[r2SCAN+rVV10] tetragonal AgScTe₂ (space group P4̄m2, no. 115): energy above hull = 101 meV/atom, cohesive energy = 3.93 eV/atom, density = 5.44 g/cm³, formation energy with spin-orbit coupling = -0.824 eV/atom
[DFT-r2SCAN] orthorhombic Y₂CoNiSi₄ (space group Amm2, no. 38): unscreened plasma energy of free electrons = 4.61 eV, least unscreened plasma energy over polarisations = 2.65 eV, lowest plasmon = 17.12 eV, sunlight absorbed by an opaque piece = 47 %, daylight through a 10 nm film = 29 %, width of hyperbolic range = 0.00 eV